DFT results

AsMnOSc (space group P4/nmm, #129), biaxial ε∥ = +1%, (001) plane by PBEsol+SOC -> density of states within about 0.2 eV of the Fermi level 0.524 states/eV per atom, largest spin moment on one atom 1.998 μB, largest orbital moment on one atom, in size 0.032 μB
PtTa (space group P4/mmm, #123) by DFT-LDA -> density of states within about 0.2 eV of the Fermi level 0.574 states/eV per atom, mean Fermi velocity 6.193 10⁵ m/s, Drude plasma energy (mean over directions) 6.510 eV, Drude plasma energy (in the basal plane) 6.669 eV, Drude plasma energy (along c) 6.180 eV, resistivity times mean free path, ρλ (mean over directions) 8.426 10⁻¹⁶ Ω m²
NiSbS (space group P213), (001) surface, 11.7 Å film by r2SCAN meta-GGA -> density of states within about 0.2 eV of the Fermi level 0.428 states/eV per atom
CrMn2Ni (space group P4/mmm, #123), +0.75% uniaxial strain parallel to [100] by optPBE-vdW (remark: doubtful) -> density of states within about 0.2 eV of the Fermi level 0.897 states/eV per atom, mean Fermi velocity 2.152 10⁵ m/s, spin polarisation near the Fermi level -48.84 %, largest spin moment on one atom 2.714 μB, energy relative to the unstrained cell 0.199 meV/atom, uniaxial stress, positive in tension 0.705 GPa
Au2CuSr (space group R-3m, #166), (10-10) surface plane, d_slab = 10.2 Å by HISS -> density of states within about 0.2 eV of the Fermi level 0.273 states/eV per atom
MnTiV2 (space group Immm, #71), (100) surface plane, d_slab = 7.3 Å by DFT (PBEsol) -> density of states within about 0.2 eV of the Fermi level 0.980 states/eV per atom, spin polarisation near the Fermi level 13.09 %, largest spin moment on one atom 3.122 μB
MoReTe4 (space group P-6m2), at 2 GPa by rev-vdW-DF2 -> density of states within about 0.2 eV of the Fermi level 0.646 states/eV per atom
CaGePt (space group Imm2, #44), at a pressure of 1.5 GPa by DFT (PBEsol) -> density of states within about 0.2 eV of the Fermi level 0.363 states/eV per atom
BaCuSeO6 (space group P312) by GAM -> density of states within about 0.2 eV of the Fermi level 0.669 states/eV per atom
N2TaTi (space group Pmma, #51) by r2SCAN meta-GGA -> density of states within about 0.2 eV of the Fermi level 0.453 states/eV per atom
CoMn4Ti5 (space group P4/mmm, #123) by OFR2 -> density of states within about 0.2 eV of the Fermi level 0.967 states/eV per atom
ordered SrHgP0.5As0.5 (space group P-6m2, #187) by vdW-DF-C09 -> density of states within about 0.2 eV of the Fermi level 0.406 states/eV per atom